Computed values

DFT-r2SCAN gives tetragonal ScPd₆Bi (P4/mmm) a bulk modulus of 151 GPa.
DFT-r2SCAN gives CaY2SnN (P4/mmm) a reflectivity (450 nm) of 37 %, a reflectivity (550 nm) of 34 %, a reflectivity (633 nm) of 35 % and a reflectivity (650 nm) of 35 %.
DFT-r2SCAN gives orthorhombic Zr₃Cr₂Ga₆ (011) (Pmmn) (terminated by half a plane of Cr over Ga) a surface energy per unit area of 1.6 J/m2.
DFT-HSE06 gives interstitial H in tetragonal AgCuCdSiTe₄ (I-4) a (-/+) CTL above the VBM of 0.52 eV and a (-/+) CTL below the CBM of 0.64 eV.
DFT-r2SCAN predicts that YPdAu2 (Pmmn) has a lightness (L*) of 74, an a* value of 1, a b* of 1 and a chroma C* of 2.
DFT-PBEsol predicts that ScGaB2O6 (R-3) has a computed E_gap of 4.4 eV.
DFT-r2SCAN gives orthorhombic ordered Cd₀.₂Zn₀.₈Se₀.₈S₀.₂ (Imm2) (remark: signs depend on the cell's orientation) a r42^el of -2.23 pm/V, a r51^el of 2.27 pm/V, a r13^el of 2.27 pm/V, a r23^el of -2.24 pm/V and a r33^el of 0.00 pm/V.
DFT-r2SCAN gives YZn3P3 (P63/mmc) an EFG Vzz (Y) of 1.89 ×10²¹ V/m² and an Y-site field-gradient asymmetry parameter of 0.00.
r2SCAN + SOC gives orthorhombic Fr₂Ag₂HfSe₄ (C222) a valence-band spin splitting Δv of 18 meV and a SOC-induced conduction-band spin splitting of 0.00 meV.
r2SCAN + SOC gives triclinic NaP₁₅ (P-1) a Seebeck coefficient S of the undoped material in its most conductive direction at 900 K of -570 uV/K, a S (undoped, second-best conducting axis, 900 K) of -144 uV/K and a Seebeck coefficient α without doping (third most conductive axis, T = 900 K) of -402 uV/K.
DFT-r2SCAN gives the (010) surface of YAlO3 (Cmcm) (ending in 2 Al over 2 O) a surface energy per unit area of 1.1 J/m2.
rMS-RPBEl gives tetragonal Ag₂CuSbSe₄ (I-42m) (on the lattice of Ag2CuSbS4) an electronic density of states near the Fermi level (within about 0.2 eV) of 0.128 states/eV per atom.